Computed values

- Ca2TiVO6 (calcium titanium vanadium oxide) in P2_1/c, #14: r2SCAN+U width of the fully spin-polarized energy window below the VBM 1.56 eV, spin splitting between the conduction band edges 0.57 eV
- Cs2LiCeI6 (cesium lithium cerium iodide) in Fm-3m, #225: r2SCAN+U width of the fully spin-polarized energy window below the VBM 0.44 eV, spin splitting between the conduction band edges 0.91 eV
- NiCr3(SO4)6 in R3, #146: r2SCAN+U width of the fully spin-polarized energy window below the VBM 0.29 eV, spin splitting between the conduction band edges 2.99 eV
- Cr3SeI7 in P3m1, #156: r2SCAN+U+rVV10 width of the fully spin-polarized energy window below the VBM 0.12 eV, spin splitting between the conduction band edges 1.68 eV
- USeBr in P-1, #2: r2SCAN+rVV10 width of the fully spin-polarized energy window below the VBM 2.00 eV, spin splitting between the conduction band edges 0.50 eV
- Na4BaCu3F12 in Im-3: r2SCAN+U width of the fully spin-polarized energy window below the VBM 0.56 eV, spin splitting between the conduction band edges 2.21 eV
- Lu2CuB4O10 in P2_1/c, #14: r2SCAN+U width of the fully spin-polarized energy window below the VBM 0.08 eV, spin splitting between the conduction band edges 3.36 eV
- CoFeV4O12 in P1: r2SCAN+U width of the fully spin-polarized energy window below the VBM 1.32 eV, spin splitting between the conduction band edges 0.05 eV
- NaPaNpSe4 in Imma: r2SCAN+rVV10 width of the fully spin-polarized energy window below the VBM 1.90 eV, spin splitting between the conduction band edges 0.46 eV
- NaNp2F9 (sodium neptunium fluoride) in Pnma, #62: r2SCAN+U width of the fully spin-polarized energy window below the VBM 1.96 eV, spin splitting between the conduction band edges 0.97 eV
- Na5Li4Ti5O14 (sodium lithium titanium oxide) in P1, #1: r2SCAN+U width of the fully spin-polarized energy window below the VBM 2.77 eV, spin splitting between the conduction band edges 0.02 eV
- Ca2Mo3O8 (calcium molybdenum oxide) in P-1, #2: r2SCAN+U width of the fully spin-polarized energy window below the VBM 0.19 eV, spin splitting between the conduction band edges 0.05 eV
- Li2GdYF8 (lithium gadolinium yttrium fluoride) in I-4, #82: r2SCAN width of the fully spin-polarized energy window below the VBM 0.37 eV, spin splitting between the conduction band edges 1.78 eV
- WF5 (tungsten fluoride) in C2/c, #15: r2SCAN+U+rVV10 width of the fully spin-polarized energy window below the VBM 3.17 eV, spin splitting between the conduction band edges 0.46 eV
- CrP2O7 in P21/c: r2SCAN+U width of the fully spin-polarized energy window below the VBM 0.44 eV, spin splitting between the conduction band edges 1.95 eV
- Co2FeV3(PO4)6 in P1, #1: r2SCAN+U width of the fully spin-polarized energy window below the VBM 1.58 eV, spin splitting between the conduction band edges 0.93 eV